Calculated properties

Formula  Symmetry  Method  Remark  Result
tetrataenite (NiFe)  -  GGA-PBE  -  volume of the unit cell (2 atoms) 22.72 Å³
CaScPt2Ga2  P-3m1  r²SCAN  -  unit cell volume 116.0 Å³; number of formula units Z 1
GdOCl (gadolinium oxychloride)  P4/nmm, No. 129  r2SCAN+rVV10  -  cell volume 102.9 Å³; number of atoms in the cell 6; volume per atom 17.15 Å³
YNbO4 (yttrium niobate)  P2/c, No. 13  SevenNet-l3i5 (machine-learned potential)  -  volume of the conventional unit cell 152.1 Å³; number of formula units Z 2; volume per atom 12.67 Å³
SiGe  Ama2, No. 40  LDA  -  unit cell volume 329.7 Å³; number of atoms in the cell 16; volume per atom 20.61 Å³
Ti4LiCu  Cmmm  r2SCAN+SOC  -  volume of the conventional unit cell 188.3 Å³; number of formula units Z 2
SrCo2As2  I4/mmm, No. 139  PET-OMat-S (machine-learned potential)  -  volume of the conventional unit cell 183.4 Å³; number of formula units Z 2
CoAg3  Pm-3m, No. 221  PET-OMat-S (machine-learned potential)  -  unit cell volume (4 atoms) 65.61 Å³
Cu2HgPbSe2Te2  C2, No. 5  GGA-PBEsol  -  volume of the conventional unit cell 440.4 Å³; number of formula units Z 2
AgZnInTe3  Cm, No. 8  HSE  -  cell volume V 389.0 Å³; number of formula units Z 2; volume per atom 32.42 Å³
Na2PbCl6 (sodium hexachloroplumbate)  P312, No. 149  r2SCAN+rVV10  -  unit cell volume 236.6 Å³; number of formula units Z 1
Ti2PtAl3  P63/mmc  EAM (force field)  doubtful: it relaxed to a cell whose proportions differ from the given one's by over 8%  unit cell volume 199.0 Å³; number of formula units Z 2
Eu2IF3  P4/nmm, No. 129  r2SCAN+rVV10  -  volume of the conventional unit cell (12 atoms) 251.3 Å³
Hg2ZnSe2Te  Immm  PET-OMat-S (machine-learned potential)  -  conventional cell volume 291.8 Å³; number of formula units Z 2
MnCoB2  P21/m, No. 11  GGA-PBEsol  not the ground state  cell volume V (8 atoms) 62.15 Å³; volume per atom 7.768 Å³
Li2BrCl  P4/mmm, No. 123  r²SCAN  -  unit cell volume 75.31 Å³; number of formula units Z 1
Sr3InO  Pm-3m, No. 221  GGA-PBE  -  cell volume 143.2 Å³; number of formula units Z 1
Ti2RuNiSb2  I-42d, No. 122  r²SCAN  -  volume of the unit cell 434.8 Å³; number of atoms in the cell 24
CdBr2 (cadmium bromide)  R-3m, No. 166  HSE06+D3(BJ)  -  unit cell volume (hexagonal axes, 18 atoms) 503.9 Å³
MgZrTa2O8  P2  GGA-PBEsol  -  cell volume V (Z = 1) 138.8 Å³
Ni4CuAgIn6  P2/m, No. 10  GGA-PBEsol  -  unit-cell volume 213.5 Å³; number of formula units Z 1
Sn13C  Imm2, No. 44  r²SCAN  -  volume of the unit cell 896.0 Å³; number of atoms in the cell 28
RbIr2B2  I4/mmm, No. 139  r2SCAN+rVV10  -  unit-cell volume (Z = 2) 189.6 Å³
Ba2AuCu2  R-3m  r²SCAN  -  volume of the unit cell (hexagonal axes, Z = 3) 494.2 Å³